Computed values

Crystal & Space group & Method & Result \\
\hline
trigonal Al2Cu3FeHf2 & P3m1, No. 156 & r²SCAN & field gradient Vzz (Fe) -3.22 ×10²¹ V/m²; field gradient's asymmetry (Fe) 0.00 \\
monoclinic Au3Ca6N & P21/c, No. 14 & r²SCAN & field gradient Vzz (N) 0.86 ×10²¹ V/m²; field gradient's asymmetry (N) 0.59; quadrupole coupling size (N) 0.425 MHz; highest NQR line (N) 0.381 MHz \\
La2YNi2 & Cmmm & r²SCAN & field gradient Vzz (La) 7.60 ×10²¹ V/m²; field gradient's asymmetry (La) 0.24; quadrupole coupling size (La) 37.9 MHz; highest NQR line (La) 8.07 MHz; field gradient Vzz (Y) -3.31 ×10²¹ V/m²; field gradient's asymmetry (Y) 0.07 \\
triclinic CaCl8Li2Np & P-1, No. 2 & r2SCAN+U & field gradient Vzz (Li) 0.076 ×10²¹ V/m²; field gradient's asymmetry (Li) 0.24; quadrupole coupling size (Li) 0.073 MHz; highest NQR line (Li) 0.037 MHz; field gradient Vzz (Ca) -2.75 ×10²¹ V/m²; field gradient's asymmetry (Ca) 0.79 \\
Cd(SeH)Br & C2/m & r2SCAN+rVV10 & field gradient Vzz (Cd) 11.6 ×10²¹ V/m²; field gradient's asymmetry (Cd) 0.03; field gradient Vzz (H) 1.68 ×10²¹ V/m²; field gradient's asymmetry (H) 0.03; quadrupole coupling size (H) 0.116 MHz; highest NQR line (H) 0.088 MHz \\
tetragonal Ag2Zr & I4/mmm, No. 139 & r²SCAN & field gradient Vzz (Zr) 4.55 ×10²¹ V/m²; field gradient's asymmetry (Zr) 0.00; quadrupole coupling size (Zr) 19.4 MHz; highest NQR line (Zr) 5.81 MHz; field gradient Vzz (Ag) -0.06 ×10²¹ V/m²; field gradient's asymmetry (Ag) 0.00 \\
monoclinic Al9MgNi3 & C2/m, No. 12 & r²SCAN & field gradient Vzz (Mg) -0.24 ×10²¹ V/m²; field gradient's asymmetry (Mg) 0.73; quadrupole coupling size (Mg) 1.15 MHz; highest NQR line (Mg) 0.317 MHz \\
orthorhombic Ga5Ir6Mg & Cmmm, No. 65 & r²SCAN & field gradient Vzz (Mg) 0.08 ×10²¹ V/m²; quadrupole coupling size (Mg) 0.373 MHz; highest NQR line (Mg) 0.112 MHz \\
CaScNpO6 & P-31c & r²SCAN & field gradient Vzz (Ca) 0.45 ×10²¹ V/m²; field gradient's asymmetry (Ca) 0.00; quadrupole coupling size (Ca) 0.449 MHz; highest NQR line (Ca) 0.096 MHz; field gradient Vzz (Sc) 2.57 ×10²¹ V/m²; field gradient's asymmetry (Sc) 0.00 \\
hexagonal Ge3NbSr & P63/mmc, No. 194 & r²SCAN & field gradient Vzz (Sr) 1.08 ×10²¹ V/m²; field gradient's asymmetry (Sr) 0.00; quadrupole coupling size (Sr) 7.94 MHz; highest NQR line (Sr) 1.32 MHz; field gradient Vzz (Nb) -6.31 ×10²¹ V/m²; field gradient's asymmetry (Nb) 0.00 \\
monoclinic PSe & C2/m, No. 12 & r2SCAN+rVV10 & field gradient Vzz (P) -9.81 ×10²¹ V/m²; field gradient's asymmetry (P) 0.37; field gradient Vzz (Se) -47.2 ×10²¹ V/m²; field gradient's asymmetry (Se) 0.32 \\
Hf2V3Pt & R-3m & r²SCAN & field gradient Vzz (Hf) -9.34 ×10²¹ V/m²; field gradient's asymmetry (Hf) 0.00; quadrupole coupling size (Hf) 761 MHz; highest NQR line (Hf) 163 MHz; field gradient Vzz (V) -2.00 ×10²¹ V/m²; field gradient's asymmetry (V) 0.43 \\
Cu2Ag2AuZn2 & C2/m & r²SCAN & field gradient Vzz (Zn) 1.93 ×10²¹ V/m²; field gradient's asymmetry (Zn) 0.43; quadrupole coupling size (Zn) 5.70 MHz; highest NQR line (Zn) 1.65 MHz \\
rhombohedral Fr4Sb2Zn & R-3m, No. 166 & r2SCAN+rVV10 & field gradient Vzz (Zn) -14.3 ×10²¹ V/m²; field gradient's asymmetry (Zn) 0.00; quadrupole coupling size (Zn) 42.2 MHz; highest NQR line (Zn) 12.7 MHz; field gradient Vzz (Sb) 10.0 ×10²¹ V/m²; field gradient's asymmetry (Sb) 0.00 \\
CdGa2Br2Cl2 & C2/m & r2SCAN+rVV10 & field gradient Vzz (Cd) 2.11 ×10²¹ V/m²; field gradient's asymmetry (Cd) 0.50; field gradient Vzz (Ga) -2.52 ×10²¹ V/m²; field gradient's asymmetry (Ga) 0.39; quadrupole coupling size (Ga) 10.4 MHz; highest NQR line (Ga) 5.35 MHz \\
PrRu4B4 & I41/acd & r²SCAN & field gradient Vzz (Ru) -5.67 ×10²¹ V/m²; field gradient's asymmetry (Ru) 0.80; quadrupole coupling size (Ru) 63.1 MHz; highest NQR line (Ru) 17.3 MHz; field gradient Vzz (B) 0.38 ×10²¹ V/m²; field gradient's asymmetry (B) 0.73 \\
rhombohedral C2InNaO6 & R-3, No. 148 & r²SCAN & field gradient Vzz (Na) -0.67 ×10²¹ V/m²; field gradient's asymmetry (Na) 0.00; quadrupole coupling size (Na) 1.69 MHz; highest NQR line (Na) 0.845 MHz; field gradient Vzz (In) 0.00 ×10²¹ V/m²; field gradient Vzz (C) 3.02 ×10²¹ V/m² \\
monoclinic AsCsF6Fe & C2, No. 5 & r2SCAN+U & field gradient Vzz (As) -19.3 ×10²¹ V/m²; field gradient's asymmetry (As) 0.27; quadrupole coupling size (As) 145 MHz; highest NQR line (As) 73.3 MHz \\
triclinic C9H11CdClN6O & P-1, No. 2 & r2SCAN+rVV10 & field gradient Vzz (Cl) 9.55 ×10²¹ V/m²; field gradient's asymmetry (Cl) 0.05; quadrupole coupling size (Cl) 18.9 MHz; highest NQR line (Cl) 9.44 MHz \\
triclinic BFeHKO9P2 & P-1, No. 2 & r2SCAN+U & field gradient Vzz (K) 1.53 ×10²¹ V/m²; field gradient's asymmetry (K) 0.40; quadrupole coupling size (K) 2.23 MHz; highest NQR line (K) 1.14 MHz; field gradient Vzz (Fe) 1.70 ×10²¹ V/m²; field gradient's asymmetry (Fe) 0.50 \\
triclinic Ag2Br8CePb & P-1, No. 2 & r2SCAN+rVV10 & field gradient Vzz (Ag) -8.37 ×10²¹ V/m²; field gradient's asymmetry (Ag) 0.29; field gradient Vzz (Pb) -17.4 ×10²¹ V/m²; field gradient's asymmetry (Pb) 0.70 \\
C10H14Cl2MnN2O2 & P-1 & r2SCAN+rVV10 & field gradient Vzz (Cl) 5.12 ×10²¹ V/m²; field gradient's asymmetry (Cl) 0.74; quadrupole coupling size (Cl) 10.1 MHz; highest NQR line (Cl) 5.50 MHz \\
V2Pt9Zn & P4/mmm & r²SCAN & field gradient Vzz (V) -2.83 ×10²¹ V/m²; field gradient's asymmetry (V) 0.00; quadrupole coupling size (V) 3.55 MHz; highest NQR line (V) 0.762 MHz; field gradient Vzz (Zn) 0.93 ×10²¹ V/m²; field gradient's asymmetry (Zn) 0.00 \\
monoclinic Ga3RhY3 & C2/m, No. 12 & r²SCAN & field gradient Vzz (Rh) -7.26 ×10²¹ V/m²; field gradient's asymmetry (Rh) 0.12 \\